At the spin-polarised G₀W₀@HSE06 level, MgTi₂O₄ (space group #88) shows an energy of the lowest unoccupied d state relative to the CBM (G0W0 on HSE06) of 0.00 eV.